Calculated properties

Compound, Method, Smallest cross-interface atomic separation [Å]
tetragonal AgLaOS(001) on a tetragonal MgF2(100) substrate, r2SCAN+rVV10, 2.45